* La₄SnSeS₂ in P2/m: r²SCAN+rVV10 free-carrier plasma frequency 2.88 eV, √⟨v_F²⟩ 4.71 ×10⁵ m/s, bulk resistivity × electron mean free path 29.4 ×10⁻¹⁶ Ω m², lowest plasma frequency ωp 2.53 eV, ħω_p (max) 3.18 eV, ρ0λ along the best axis 24.0 ×10⁻¹⁶ Ω m²
* La₄NiGe₂ in P2₁/m: DFT (r2SCAN) free-carrier plasma frequency 1.44 eV, √⟨v_F²⟩ 2.21 ×10⁵ m/s, bulk resistivity × electron mean free path 56.7 ×10⁻¹⁶ Ω m², lowest plasma frequency ωp 1.12 eV, ħω_p (max) 1.57 eV, ρ0λ along the best axis 47.4 ×10⁻¹⁶ Ω m²
* MgCd₂Te₃ in Cc, Cd_Te center, Wyckoff position 4a at (0.38, 0.42, 0.13), chemical potentials most favourable to the defect: r²SCAN+rVV10 with HSE06 band edges (remark: further charges may be stable) defect formation energy ΔHD,q (q = +2, EF = EV) 0.50 eV, defect formation energy ΔHD,q (q = +1, EF = EV) 1.60 eV, defect formation energy ΔHD,q (q = 0, EF = EV) 2.54 eV, defect formation energy ΔHD,q (q = -1, EF = EV) 4.74 eV, defect formation energy ΔHD,q (q = -2, EF = EV) 6.84 eV, defect formation energy ΔHD,q (q = -3, EF = EV) 9.86 eV
* GeMoSe5 in P1: r²SCAN+rVV10 calculated min. direct gap 1.35 eV
* Zr₂Nb₂In in P4/nmm: r²SCAN with the coupling to phonons r2SCAN Sommerfeld coefficient 23.56 mJ/(mol K²)
* Mg2C3 in Pnnm: DFT (r2SCAN) elastic constant C11 199 GPa, elastic constant C12 80.2 GPa, elastic constant C13 58.9 GPa, elastic constant C22 150 GPa, elastic constant C23 55.6 GPa, elastic constant C33 142 GPa
* Gd3Sn7 in Cmmm: DFT (r2SCAN) DOS at the Fermi level 0.40 per eV per atom
* Ni₃Pt₂Cu₃ in R3̄m, double counting: fixed, bands: pbesol, kelvin: 600: PBEsol+DMFT at 600 K with a fixed double counting relative DMFT spectral weight of the magnetic ions at the poorer gap edge (taken as 0 for no gap or a gap set by a wide band) 0.00 %
* zincblende GaP in F4̄3m, Si_Ga-Hᵢ: hybrid DFT (HSE06) magnetic moment (q = +2) 0 μB, magnetic moment (q = 0) 0 μB
* LaNiI in P3̄m1: hybrid DFT (HSE06) calculated band gap of the monolayer 0.40 eV
* K₂Cd₂O₃ in P2₁/c: r²SCAN shifted to the HSE06 gap calculated onset energy in excess of the band gap Eg 0.03 eV, direct optical absorption onset E_onset at 10 μm⁻¹ 2.73 eV, α_dir(589 nm) 3.7 per μm, ideal solar cell efficiency for a 0.5 μm thick absorber with direct absorption only 23.1 %
* Ba₃Fe₂ZrO₉ in P3̄m1: hybrid DFT (HSE06) size of the largest magnetic moment inside any iron atomic sphere 3.60 μB, size of the largest magnetic moment inside any oxygen atomic sphere 0.10 μB
* Hf₆TeO₁₄ in P1̄: DFT (r2SCAN) ΔHf -3.38 eV per atom
* Rb₆Si₁₀O₂₃ in P6̄2m: DFT (r2SCAN) energy offset between the first and second valence bands 0.00 eV
* CeCu₆O₈Br in Fm3̄m: hybrid DFT (HSE06) size of the largest magnetic moment inside any copper atomic sphere 0.71 μB
* Mg₃TaRh₄ in R3̄m: hybrid DFT (HSE06) calculated band-gap energy 0.00 eV
* Pb₃Sn₂SSe₄ in R3m, (0001) biaxial strain, ε = -1.5%: GAM strain energy per atom 18.63 meV/atom, avg. in-plane stress (+ = tension) -1.086 GPa
* CaAlGaTe₄ in Ama2: PET-OMat-S (machine-learned potential) ΔHf -0.74 eV per atom
* Al₄GeO₈ in Cmm2: hybrid DFT (HSE06) Young's modulus calculated with HSE06 332 GPa, G_HSE06 135 GPa, incompressibility 203 GPa
* ScRuGa₃ in Pm3̄m, Zn_Ga center (14-fold site), 1 of 18 replaced: DFT (r2SCAN) unit-cell parameter a 6.209 Å, ⟨d⟩ from the doped site to its 14 NNs 3.063 Å, ΔV/V (per-atom volumes) -0.337 %
* cubic Hf₃N₄, mobile holes (h⁺): HSE06 + spin-orbit coupling S (300 K, doping 1e+18 cm⁻³) 506 uV/K, S (300 K, doping 1e+19 cm⁻³) 310 uV/K, S (300 K, doping 1e+20 cm⁻³) 133 uV/K, S (300 K, doping 1e+21 cm⁻³) 40 uV/K
* CoAsS in Pmn21: Meep, on r²SCAN with the gap of HSE06 wire grid polarizer contrast ratio at 248 nm 36.9 dB, wire grid polarizer transmission (248 nm) 45 %
* LiAg₂Al₃O₆ in C2/m: MACE-MPA-0 (machine-learned potential) modulus of rigidity (Hill average) 57.54 GPa, E_VRH 152.2 GPa, Poisson's ratio (Voigt–Reuss–Hill average) 0.323, longitudinal sound speed in the polycrystalline material 6.654 km s⁻¹, vt (polycrystal) 3.403 km s⁻¹, ΘD (elastic) 508.4 K
* Tl₂DyBiS₄ in P2/m: r²SCAN+rVV10 shifted to the HSE06 gap (remark: 4f levels left out) calculated onset energy in excess of the band gap Eg 0.64 eV, direct optical absorption onset E_onset at 10 μm⁻¹ 2.65 eV, α_dir(589 nm) 2.7 per μm, ideal solar cell efficiency for a 0.5 μm thick absorber with direct absorption only 15.4 %
* Bi₂₅MnO₄₀ in C2: r²SCAN+U size of the spin moment per manganese atom with spin-orbit interaction included 1.56 μB, total spin mag. moment incl. SO coupling 2.00 μB per formula unit
* Y2Se2Te in Immm: hybrid DFT (HSE06) calculated minimum direct band gap 2.621 eV
* YRh₂GeSi in I4mm: DFT (r2SCAN) calculated band-gap energy 0.00 eV
* Sr3Ca5Te8 in R-3m, at 600 K: r²SCAN+rVV10 median heat-carrier MFP 17 nm, median speed of heat-carrying phonons 1.9 km s⁻¹, median relaxation time τ of the heat carriers 8.7 ps
* Zr₂TiPd₄As₄ in Pm: DFT (r2SCAN) (remark: metallic, and in good metals electrons carry most of the heat) B/G ratio 2.48, longitudinal elastic wave velocity (vl) 5.05 km s⁻¹, S-wave velocity VS 2.59 km s⁻¹, average sound velocity 2.90 km s⁻¹, characteristic Debye temperature Θ 330 K, κ_min 0.84 W/(m·K)
* Ac₂O₃(0001) with a Li₂S(111) overlayer: r²SCAN+rVV10 interfacial work of separation 1.39 J/m2, shortest film–substrate distance 1.86 Å, interface dipole -0.202 eV
* LiInGa₄Se₈ in P4̄2m: DFT-PBEsol directionally averaged hole effective mass (harmonic mean) 1.121 mₑ
* half-Heusler MgPdSb in F4̄3m: DFT (r2SCAN) ΔHf -0.67 eV per atom